DFT results

Within DFT-r2SCAN, RuTiBiO6 (No. 149) is found to have a largest local moment of 1.54 μ_B, a Js of 0.00 T and an energy advantage of parallel spin alignment over the best alternative arrangement of -36 meV per magnetic atom.
Within r²SCAN+U, CoFeSc2GaO7 (Pmma) is found to have a largest local moment of 3.81 μ_B, a Js of 0.00 T and an energy advantage of parallel spin alignment over the best alternative arrangement of -126 meV per magnetic atom.
Within r²SCAN+rVV10, CoNi2P (C2) (remark: the magnetic order is undecided) is found to have a largest local moment of 1.81 μ_B, a Js of 0.31 T, an absolute DOS spin polarization at EF of 14 % and an energy advantage of parallel spin alignment over the best alternative arrangement of 0.0 meV per magnetic atom.
Ir2Ba3O9 (No. 160) was studied in DFT-r2SCAN (remark: the magnetic order is undecided), where its largest local moment equals 0.98 μ_B and its Js equals 0.00 T.
V2SbO6 (No. 136) was studied in r²SCANh, where its largest local moment equals 1.48 μ_B, its Js equals 0.00 T and its energy advantage of parallel spin alignment over the best alternative arrangement equals -4 meV per magnetic atom.
Within DFT-r2SCAN, ordered Co3Ge0.5Si0.5 (No. 164) is found to have a largest local moment of 1.52 μ_B, a Js of 1.11 T, an absolute DOS spin polarization at EF of 40 % and an energy advantage of parallel spin alignment over the best alternative arrangement of 19 meV per magnetic atom.
MgCrC2O6 (No. 5) was studied in r²SCAN+U+rVV10, where its largest local moment equals 3.15 μ_B, its Js equals 0.00 T and its energy advantage of parallel spin alignment over the best alternative arrangement equals -3 meV per magnetic atom.
CuCoInO4 (Cm) was studied in r²SCAN+U, where its largest local moment equals 2.50 μ_B, its Js equals 0.00 T and its energy advantage of parallel spin alignment over the best alternative arrangement equals -47 meV per magnetic atom.
NbTi5C3 (No. 12) was studied in DFT-r2SCAN (remark: the magnetic order is undecided), where its largest local moment equals 0.06 μ_B, its Js equals 0.04 T and its absolute DOS spin polarization at EF equals 18 %.
CrCoSi (Pnma) was studied in DFT-r2SCAN, where its largest local moment equals 2.72 μ_B, its Js equals 0.00 T and its energy advantage of parallel spin alignment over the best alternative arrangement equals -255 meV per magnetic atom.
Ga3Co4V (No. 139) was studied in DFT-r2SCAN (remark: the magnetic order is undecided), where its largest local moment equals 1.05 μ_B, its Js equals 0.00 T, its absolute DOS spin polarization at EF equals 0.00 % and its energy advantage of parallel spin alignment over the best alternative arrangement equals -3 meV per magnetic atom.
Rb4Ni3F10 (I4/mmm) was studied in r²SCAN+U, where its largest local moment equals 1.75 μ_B, its Js equals 0.00 T and its energy advantage of parallel spin alignment over the best alternative arrangement equals -56 meV per magnetic atom.
Al2Ni3Mn3Ca2B2 (No. 183) was studied in DFT-r2SCAN, where its largest local moment equals 2.90 μ_B, its Js equals 0.00 T, its absolute DOS spin polarization at EF equals 0.00 % and its energy advantage of parallel spin alignment over the best alternative arrangement equals -7.4 meV per magnetic atom.
BaGeIrO6 (No. 163) was studied in DFT-r2SCAN (remark: the magnetic order is undecided), where its largest local moment equals 1.09 μ_B and its Js equals 0.00 T.
Al2MnCr3 (No. 99) was studied in DFT-r2SCAN, where its largest local moment equals 3.32 μ_B, its Js equals 0.09 T and its absolute DOS spin polarization at EF equals 5 %.
Within DFT-r2SCAN, FeNi3Se4 (No. 215) is found to have a largest local moment of 2.70 μ_B, a Js of 0.01 T, an absolute DOS spin polarization at EF of 75 % and an energy advantage of parallel spin alignment over the best alternative arrangement of 10 meV per magnetic atom.
Within DFT-r2SCAN, Cu13CrGe3S16 (P-43n) (remark: the magnetic order is undecided) is found to have a largest local moment of 1.09 μ_B, a Js of 0.01 T, an absolute DOS spin polarization at EF of 7 % and an energy advantage of parallel spin alignment over the best alternative arrangement of 2 meV per magnetic atom.
Within DFT-r2SCAN, TaCrO4 (No. 109) is found to have a largest local moment of 2.40 μ_B, a Js of 0.00 T and an energy advantage of parallel spin alignment over the best alternative arrangement of -3 meV per magnetic atom.
Within DFT-r2SCAN, LaY (R3m) is found to have a largest local moment of 0.36 μ_B, a Js of 0.02 T and an absolute DOS spin polarization at EF of 14 %.
HfZn2 (P63/mmc) was studied in DFT-PBEsol (remark: the magnetic order is undecided), where its largest local moment equals 0.18 μ_B, its Js equals 0.00 T, its absolute DOS spin polarization at EF equals 0.00 % and its energy advantage of parallel spin alignment over the best alternative arrangement equals -1 meV per magnetic atom.
ZnLa3Si3 (No. 44) was studied in DFT-r2SCAN, where its largest local moment equals 0.20 μ_B, its Js equals 0.00 T, its absolute DOS spin polarization at EF equals 0.00 % and its energy advantage of parallel spin alignment over the best alternative arrangement equals -5 meV per magnetic atom.
Mn2Li6ON2S (No. 7) was studied in DFT-r2SCAN, where its largest local moment equals 3.50 μ_B, its Js equals 0.00 T and its energy advantage of parallel spin alignment over the best alternative arrangement equals -776 meV per magnetic atom.
Co3NiGa2 (P4/mmm) was studied in DFT-r2SCAN, where its largest local moment equals 2.19 μ_B, its Js equals 0.88 T, its absolute DOS spin polarization at EF equals 57 % and its energy advantage of parallel spin alignment over the best alternative arrangement equals 11 meV per magnetic atom.
VRh2O6 (No. 136) was studied in DFT-r2SCAN (remark: the magnetic order is undecided), where its largest local moment equals 0.23 μ_B, its Js equals 0.11 T and its absolute DOS spin polarization at EF equals 9 %.